r2SCAN gives TaCoGa in P6̄m2 a 4p orbital population per Ga atom (occupied states) of 2.5 and a centroid of the occupied Ga 4p PDOS (E_F = 0) of -3.57 eV.